DFT results

Crystal	Space group	Functional	Result
Ba1 C6 Ca3 Li1 N3	R3m	r²SCAN	volume of the conventional unit cell (hexagonal axes, 42 atoms) 579.2 Å³; volume per atom 13.79 Å³
Be4 O17 Pb2 Sr3 Ti4	C2	r²SCAN	volume of the conventional unit cell 678.0 Å³; number of formula units Z 2